formula  space group  theory  remark  result
CdIn2Se4  I-42m  PBEsol  -  cell volume V 390.1 Å³; number of formula units Z 2
ZrNH  F-43m, #216  PET-MAD-S 1.6 (machine-learned potential)  -  cell volume V 126.4 Å³; number of formula units Z 4
Zn4Te3S  P-43m, #215  PET-OMAD-S (machine-learned potential)  -  cell volume V 205.1 Å³; number of atoms in the cell 8
Ba3Hf2Se7  I4/mmm  PBEsol  -  cell volume V 695.2 Å³; number of formula units Z 2
Sc2NiSi4  Ibam, #72  SevenNet-l3i5 (machine-learned potential)  -  cell volume V 466.3 Å³; number of atoms in the cell 28; volume per atom 16.65 Å³
HfAuGa  P-6m2, #187  LDA  doubtful: the cell's symmetry or starting geometry may have kept it from a lower structure  cell volume V (Z = 2) 102.0 Å³; volume per atom 17.00 Å³
Sc2C  R-3m, #166  MS-B86bl  -  cell volume V (hexagonal axes, 9 atoms) 162.6 Å³; volume per atom 18.07 Å³
C6H11NO2  P-1, #2  r2SCAN+D3(BJ)  -  cell volume V (Z = 2) 301.8 Å³; volume per atom 7.545 Å³
PtNi3Al4  Im-3m, #229  EAM (force field)  -  cell volume V (16 atoms) 214.6 Å³
Ta5WC3  P3m1, #156  r2SCAN  -  cell volume V 122.0 Å³; number of atoms in the cell 9
Fe3CoP2  Pmc2_1, #26  r2SCAN  -  cell volume V (12 atoms) 131.4 Å³
MoNiCu  P-6m2, #187  EAM (force field)  -  cell volume V 40.60 Å³; number of atoms in the cell 3